Computed values

r²SCAN+D4 gives Au₂Sb₃ [P6₃/mmc] a unit cell volume of 251.7 Å³, a number of formula units Z of 2 and a volume per atom of 25.17 Å³.
PBEsol predicts that HgCaBr₂ [R-3m] has a volume of the conventional unit cell (hexagonal axes, Z = 3) of 419.5 Å³.
MACE-MPA-0 (machine-learned potential) gives NiFe₂ [C2/m] a volume of the unit cell of 138.7 Å³ and a number of formula units Z of 4.
HSE06 gives Ga₃La₂Mg [P4/mmm] a unit cell volume of 143.7 Å³ and a number of formula units Z of 1.